P2Sc2Zr in No. 127 by r2SCAN → ε″ (interband, 0.5 eV) 50, ε″ (interband, 0.75 eV) 33, ε″ (interband, 1 eV) 22, ε″ (interband, 1.25 eV) 15, ε″ (interband, 1.5 eV) 13, ε″ (interband, 2 eV) 16
Ag9SrZn2 in No. 141 by r2SCAN → ε″ (interband, 3 eV) 1.8, ε″ (interband, 5 eV) 4.5
BaNi5 in P6/mmm by r2SCAN → ε″ (interband, 3 eV) 11, ε″ (interband, 5 eV) 6.0
MoZn3Zr4 in No. 123 by r2SCAN → ε″ (interband, 3 eV) 19, ε″ (interband, 5 eV) 8.1
AuLa2NRu in No. 123 by r2SCAN → ε″ (interband, 3 eV) 7.1, ε″ (interband, 5 eV) 7.5
Fe2P-type Ni2P by r2SCAN → ε″ (interband, 0.5 eV) 54, ε″ (interband, 0.75 eV) 30, ε″ (interband, 1 eV) 22, ε″ (interband, 1.25 eV) 23, ε″ (interband, 1.5 eV) 22, ε″ (interband, 2 eV) 17
Ni2PdSc6 in No. 71 by r2SCAN → ε″ (interband, 3 eV) 11, ε″ (interband, 5 eV) 6.3
Pd4Sr2Zn5 in No. 69 by r2SCAN → ε″ (interband, 3 eV) 6.9, ε″ (interband, 5 eV) 4.1
Al3Ho in No. 166 by r2SCAN → ε″ (interband, 0.5 eV) 69, ε″ (interband, 0.75 eV) 47, ε″ (interband, 1 eV) 39, ε″ (interband, 1.25 eV) 32, ε″ (interband, 1.5 eV) 32, ε″ (interband, 2 eV) 32
Ni2W in No. 71 by r2SCAN → ε″ (interband, 0.5 eV) 31, ε″ (interband, 0.75 eV) 26, ε″ (interband, 1 eV) 30, ε″ (interband, 1.25 eV) 38, ε″ (interband, 1.5 eV) 36, ε″ (interband, 2 eV) 30
BaMgPtZn2 in Imm2 by r2SCAN → ε″ (interband, 0.5 eV) 82, ε″ (interband, 0.75 eV) 71, ε″ (interband, 1 eV) 49, ε″ (interband, 1.25 eV) 29, ε″ (interband, 1.5 eV) 20, ε″ (interband, 2 eV) 10
Ca2Ir2Mg in No. 71 by r2SCAN → ε″ (interband, 3 eV) 9.0, ε″ (interband, 5 eV) 4.9
Au2Ga4Mg3 in No. 12 by r2SCAN → ε″ (interband, 3 eV) 15, ε″ (interband, 5 eV) 3.5
Ir2Si2Zr in No. 129 by r2SCAN → ε″ (interband, 0.5 eV) 50, ε″ (interband, 0.75 eV) 27, ε″ (interband, 1 eV) 17, ε″ (interband, 1.25 eV) 19, ε″ (interband, 1.5 eV) 19, ε″ (interband, 2 eV) 14
Ag2Cl9HgRb3 in No. 164 by r2SCAN+rVV10 → ε″ (interband, 0.5 eV) 20, ε″ (interband, 0.75 eV) 7.6, ε″ (interband, 1 eV) 2.5, ε″ (interband, 1.25 eV) 0.98, ε″ (interband, 1.5 eV) 1.0, ε″ (interband, 2 eV) 0.46
Sc2NiRhIn4 in Amm2 by r2SCAN → ε″ (interband, 3 eV) 13, ε″ (interband, 5 eV) 8.2